At the r²SCAN+rVV10 level, Br4Cs2O2Os [I4/mmm, #139] shows a me* in the ab plane of 0.63 m0. According to r²SCAN+rVV10, ordered ScOBr0.5Cl0.5 [Pmm2, #25] has a me*[010] of 0.81 m0 and a conduction-band effective mass along a of 2.7 m0. According to r²SCAN+U, CoF8Rb3Tl3 [R-3m, #166] has a me* in the ab plane of 1.5 m0 and an effective mass of electrons along the crystallographic c axis of 9.6 m0. According to r²SCAN+rVV10, ordered Mg0.5Zn0.5Se [Pmn2_1, #31] has a conduction-band effective mass along a of 0.17 m0, an effective mass of electrons along the crystallographic c axis of 0.18 m0 and a me*[010] of 0.20 m0. At the r²SCAN level, CsPF6 [R-3] shows a me* in the ab plane of 0.54 m0 and an effective mass of electrons along the crystallographic c axis of 0.59 m0. According to r²SCAN+rVV10, Na2ZrTeSe2 [C2/m] has a conduction-band effective mass along a of 0.53 m0, an effective electron mass along c* of 1.4 m0 and a me*[010] of 2.5 m0. According to r²SCAN, AlCrO6Pd [P4_2nm, #102] has a me* in the ab plane of 0.54 m0 and an effective mass of electrons along the crystallographic c axis of 14 m0. According to r²SCAN, Cr2O8RbTl [P-3, #147] has a me* in the ab plane of 1.9 m0 and an effective mass of electrons along the crystallographic c axis of 8.9 m0. According to r²SCAN+rVV10, S4Sr2Th [Pbam, #55] has an effective mass of electrons along the crystallographic c axis of 0.63 m0, a conduction-band effective mass along a of 0.88 m0 and a me*[010] of 1.3 m0. According to r²SCAN+U+rVV10, CsCo2ScCl8 [C2/m] has a me*[010] of 11 m0 and an electron effective mass along a direction 2° from [100] of 22 m0. At the r²SCAN+rVV10 level, Gd2SnAt2 [P-3m1] shows a me* in the ab plane of 0.29 m0 and an effective mass of electrons along the crystallographic c axis of 1.2 m0. According to r²SCAN+rVV10, C3H6BiN9O [P21/c] has an effective electron mass along c* of 1.1 m0, a me*[010] of 4.7 m0 and a conduction-band effective mass along a of 30 m0.